Simulation summary

1. Ge6 Mo1 Si5 in No. 156: MACE-MPA-0 (machine-learned potential) lowest zone-center optical phonon frequency (negative if imaginary) 12.84 cm⁻¹
2. CuAu-ordered CuInS2 in P-4m2, +0.5% biaxial strain in the (001) plane: HSE06 lowest zone-center optical phonon frequency (negative if imaginary) 68.76 cm⁻¹
3. fluorosulfonyl azide in No. 9: HSE06+D3(BJ) lowest zone-center optical phonon frequency (negative if imaginary) 45.42 cm⁻¹
4. BeHg3Te4 in P3m1: PBEsol lowest zone-center optical phonon frequency (negative if imaginary) 16.48 cm⁻¹
5. Al1 As3 Ga3 N1 in No. 6, under biaxial strain of +1% in the (001) plane, other dimensions fixed: PBEsol lowest zone-center optical phonon frequency (negative if imaginary) 48.10 cm⁻¹
6. Au7 Pt1 Zr1 in No. 44: EAM (force field) lowest zone-center optical phonon frequency (negative if imaginary) 53.34 cm⁻¹
7. Al2 Bi3 Ga3 P2 in No. 160: MACE-MPA-0 (machine-learned potential) lowest zone-center optical phonon frequency (negative if imaginary) 22.37 cm⁻¹
8. O6 Sc1 Sr2 Ta1 in No. 123: HSE06 lowest zone-center optical phonon frequency (negative if imaginary) -135.6 cm⁻¹
9. Cu2CdSiSSe3 in Cm, -0.8% uniaxial strain along [100]: PBE0 lowest zone-center optical phonon frequency (negative if imaginary) 52.24 cm⁻¹
10. Au4 Br1 Cl1 Rb6 in No. 139: HSE06 lowest zone-center optical phonon frequency (negative if imaginary) 22.30 cm⁻¹
11. ordered Si0.5Ge0.5 in No. 186, (10-10)-plane biaxial strain: +0.5%: GFN1-xTB (tight binding) lowest zone-center optical phonon frequency (negative if imaginary) 53.52 cm⁻¹
12. Al3 As1 Ga2 P4 in No. 44, (010)-plane biaxial strain: +1.2%: r2SCAN lowest zone-center optical phonon frequency (negative if imaginary) 81.08 cm⁻¹, ⟨ε∞⟩ 8.354, mean long-wavelength refractive index 2.890
13. ordered Zn0.5Hg0.5S in No. 31, (001)-plane biaxial strain: +1.5%: PBEsol lowest zone-center optical phonon frequency (negative if imaginary) 18.76 cm⁻¹
14. chalcopyrite silver aluminum diselenide, under 0.5 GPa pressure: r2SCAN lowest zone-center optical phonon frequency (negative if imaginary) 26.08 cm⁻¹, ⟨ε∞⟩ 6.108, mean long-wavelength refractive index 2.471 [observed: AgAlSe2 (chalcopyrite, I-42d) at ambient pressure: refractive index 2.47]
15. Mo1 N3 W2 in No. 8: PBEsol lowest zone-center optical phonon frequency (negative if imaginary) 130.8 cm⁻¹
16. Co1 Pt1 Ru1 W1 in No. 47, constrained to the WRuCoNi lattice: r2SCAN lowest zone-center optical phonon frequency (negative if imaginary) 103.6 cm⁻¹